Simulation summary

Crystal & Space group & Functional & Result \\
\hline
Mn$_3$Te$_2$Se$_2$ & C2/m & r2SCAN & unit cell volume 326.8 Å³; number of formula units Z 2; volume per atom 23.34 Å³ \\
KBe$_2$AlF$_8$ & R-3m & r2SCAN & volume of the conventional unit cell (hexagonal axes) 493.6 Å³; number of formula units Z 3; volume per atom 13.71 Å³ \\
NaO3At & R3c & HSE06 & volume of the unit cell (hexagonal axes) 457.5 Å³; number of atoms in the cell 30; volume per atom 15.25 Å³ \\
Na$_2$TaNbO$_6$ & R3 & LDA & cell volume V (hexagonal axes, 30 atoms) 345.1 Å³ \\
BaGa$_2$As$_2$ & P2$_1$/c & PBEsol & unit cell volume (Z = 4) 506.5 Å³ \\
V2C & Pbcn & LDA & unit cell volume (Z = 4) 124.4 Å³; volume per atom 10.37 Å³ \\
Ba$_3$Sn$_2$Te$_7$ & I4/mmm & r2SCAN & cell volume V 916.0 Å³; number of formula units Z 2; volume per atom 38.17 Å³ \\
ScGaSb$_2$ & Pmn2$_1$ & r2SCAN+rVV10 & cell volume V (80 atoms) 2142 Å³ \\
CaY$_2$ThTe$_6$ & P2$_1$/m & r2SCAN+rVV10 & cell volume 720.0 Å³; number of atoms in the cell 20 \\
Ta$_5$Te$_4$ & I4/m & PBEsol & unit cell volume (18 atoms) 378.8 Å³; volume per atom 21.04 Å³ \\
trigonal dititanium carbide & R-3m & LAK & cell volume (hexagonal axes) 121.7 Å³; number of formula units Z 3 \\
ZrTi$_2$Te$_4$ & C2/m & PET-MAD-S 1.6 (machine-learned potential) & cell volume (Z = 2) 364.8 Å³; volume per atom 26.06 Å³ \\
Fr2NaInCl6 & Fm-3m & r2SCAN+rVV10 & unit cell volume (Z = 4) 1170 Å³; volume per atom 29.26 Å³ \\
YAgSnS3 & Pnma & r2SCAN & cell volume 578.6 Å³; number of formula units Z 4 \\
Ba$_3$HfTi$_2$O$_9$ & Amm2 & MACE-MPA-0 (machine-learned potential) & volume of the conventional unit cell 415.6 Å³; number of formula units Z 2 \\
LiC & Immm & PBEsol & volume of the unit cell 92.58 Å³; number of formula units Z 4; volume per atom 11.57 Å³ \\
Cr(OH)Cl$_2$·H$_2$O & I4$_1$ & r2SCAN+U & conventional cell volume 999.7 Å³; number of formula units Z 8 \\
BaY$_3$Pd & Pm-3m & LDA & volume of the unit cell 163.6 Å³; number of formula units Z 1 \\
D022 VPd$_3$ & I4/mmm & MEAM (force field) & unit cell volume (8 atoms) 116.1 Å³ \\
ScZrSe & P4/nmm & r2SCAN & unit cell volume 130.9 Å³; number of formula units Z 2; volume per atom 21.81 Å³ \\
Sc$_2$In$_2$YN$_5$ & C2/m & PET-OMat-S (machine-learned potential) & unit cell volume 255.3 Å³; number of atoms in the cell 20 \\
Sm$_3$Cu$_3$Sb$_4$ & I-43d & r2SCAN & unit cell volume (40 atoms) 902.0 Å³; volume per atom 22.55 Å³ \\
MgCd2SnO4 & Imm2 & PBEsol & unit-cell volume (Z = 2) 265.1 Å³ \\
WMg$_6$ & Fm-3m & MS-PBEl & volume of the conventional unit cell (28 atoms) 619.8 Å³ \\